## IrCo7 (#69)
vdW-DF-cx results
conventional cell volume (32 atoms): 352.2 Å³

## K2NaAg3Sb2 (#166)
r²SCAN-L results
conventional cell volume (hexagonal axes, 24 atoms): 727.9 Å³

## SrSb2O4 (#166)
PET-MAD-S 1.6+D3(BJ) (machine-learned potential) results
conventional cell volume (hexagonal axes, 21 atoms): 377.6 Å³

## ordered Sn0.375Ge0.5Si0.125 (#160)
r²SCAN+rVV10 results
conventional cell volume (hexagonal axes): 637.0 Å³
number of atoms in the cell: 24
volume per atom: 26.54 Å³

## YSc4Se6 (#63)
r2SCAN meta-GGA results
conventional cell volume: 971.1 Å³
number of atoms in the cell: 44

## PtAu2Zn (#35)
PET-OMat-S (machine-learned potential) results
conventional cell volume (Z = 2): 130.6 Å³

## CsTaW2N6 (#141)
r2SCAN meta-GGA results
conventional cell volume: 968.8 Å³
number of atoms in the cell: 40

## CdSeO3 (#62)
SevenNet-0 (machine-learned potential) results
conventional cell volume (20 atoms): 288.5 Å³

## Ca3Y2Hf3O12 (P1)
r2SCAN meta-GGA results
conventional cell volume (20 atoms): 261.0 Å³

## CoNiAs2 (#164)
r2SCAN meta-GGA results
conventional cell volume (Z = 1): 55.04 Å³

## KNbO3 (P4mm)
SCAN+rVV10 results
conventional cell volume: 64.09 Å³
number of formula units Z: 1

## TaSiC2 (#156)
PET-OMAD-S (machine-learned potential) results
conventional cell volume (Z = 3): 146.5 Å³
volume per atom: 12.21 Å³

## Li6Ba2Cd (P4/mmm)
r2SCAN meta-GGA results
conventional cell volume (Z = 1): 273.2 Å³

## MgTe (#205)
r²SCAN+rVV10 results
conventional cell volume: 490.6 Å³
number of formula units Z: 8

## ZrSiC2 (#186)
MACE-MPA-0 (machine-learned potential) results
conventional cell volume (8 atoms): 106.6 Å³

## BeCu2GeS4 (#121)
SOGGA results
conventional cell volume: 266.3 Å³
number of atoms in the cell: 16
volume per atom: 16.64 Å³

## pyrochlore Ho2V2O7
HSE06 hybrid DFT results
conventional cell volume (88 atoms): 981.2 Å³

## CuSn2Sb3 (#8)
r²SCAN+rVV10 results
conventional cell volume: 330.0 Å³
number of atoms in the cell: 12
volume per atom: 27.50 Å³

## MoSi (#63)
DFT (PBEsol) results
conventional cell volume (Z = 4): 111.1 Å³
volume per atom: 13.89 Å³

## Li4Zn3S5 (#160)
r2SCAN meta-GGA results
conventional cell volume (hexagonal axes): 611.6 Å³
number of formula units Z: 3

## BaSn2S5 (Pccn)
HSEsol results
conventional cell volume (Z = 4): 796.5 Å³

## Sr6S5 (#12)
DFT (PBEsol) results
conventional cell volume: 638.9 Å³
number of atoms in the cell: 22

## CdGa2SnP4 (#121)
HSE06+D3 results
conventional cell volume (16 atoms): 351.4 Å³

## Cu2NiAl (#216)
r2SCAN meta-GGA results
conventional cell volume (Z = 4): 186.5 Å³